First-principles data

## K$_{2}$SnBr$_{6}$ in P$\bar{3}$1m
r²SCAN+rVV10 results
total magnetic moment per formula unit: 0.00 Bohr magnetons

## VSSe in P$\bar{6}$m2
rev-vdW-DF2 results
remark: another spin order may be lower
net moment per formula unit: 0.72 μB

## LiIn$_{3}$As$_{2}$Se$_{2}$ in P$\bar{4}$m2
DFT-r2SCAN results
magnetic moment: 0.00 μB/formula unit

## Fe9CoAl4 in R-3m
DFT-r2SCAN results
total spin moment: 22.98 μB per formula unit

## CdTeO2F2 in P2/c
DFT-r2SCAN results
magnetic moment: 0.00 μB/formula unit

## NaBaV$_{3}$O$_{9}$ in P$\bar{6}$c2
r²SCAN+rVV10 results
net magnetic moment: 0.00 μB per formula unit

## RuNiGe in P4/nmm
DFT-PBEsol results
remark: another spin order may be lower
net moment: 0.62 μB/formula unit

## VRuAgAu in Pmmm
DFT (LDA) results
remark: another spin order may be lower
total spin moment: 1.06 μB/formula unit

## CdTiO3 in Pnma
DFT-r2SCAN results
magnetic moment: 0.00 μB/formula unit

## Na$_{2}$IrO$_{3}$ in C2/m
DFT-r2SCAN results
remark: the magnetic order is undecided
total magnetic moment per formula unit: 0.00 Bohr magnetons

## YCuPb in P63mc
DFT-PBEsol results
magnetic moment: 0.00 μB/formula unit

## BaCuO$_{2}$ in Cmcm
DFT-r2SCAN results
magnetic moment: 0.00 μB/formula unit

## ThCoSi$_{2}$ in Cmcm
DFT-r2SCAN results
net magnetic moment: 0.00 μB per formula unit

## Mg$_{2}$Ru$_{2}$O$_{7}$ in I4$_{1}$22
DFT-r2SCAN results
total spin moment: 0.00 μB/formula unit

## MnFe$_{2}$PtPd$_{2}$ in P2/m
DFT-PBEsol results
remark: not the ground state
total spin moment: 10.52 μB per formula unit

## AgIO$_{3}$ in Pna2$_{1}$
DFT-PBEsol results
total magnetic moment per formula unit: 0.00 Bohr magnetons

## Ag(NO$_{3}$)$_{2}$ in C2/c
r²SCAN+rVV10 results
total magnetic moment: 0.00 μB/formula unit

## MnFeZrGe2 in I-4m2, #119
DFT-r2SCAN results
remark: another spin order may be lower
total magnetic moment per formula unit: 5.03 Bohr magnetons

## MoFeIrGe in F$\bar{4}$3m
rev-vdW-DF2 results
remark: not the ground state
net moment per formula unit: 2.16 μB

## Cs3SiF7 in P4/mbm
DFT-r2SCAN results
net magnetic moment: 0.00 μB per formula unit

## KBa$_{2}$IO$_{6}$ in P2$_{1}$/c
DFT-PBE results
magnetic moment per formula unit: 0.00 μB

## BaPd2P2 in I4/mmm
DFT-r2SCAN results
magnetic moment: 0.00 μB/formula unit

## Ag2HgSiSe2S2 in Pmn21
r²SCAN+rVV10 results
total spin moment per formula unit: 0.00 μB

## SrMg2TeO6 in C2/m
DFT-r2SCAN results
net magnetic moment: 0.00 μB/formula unit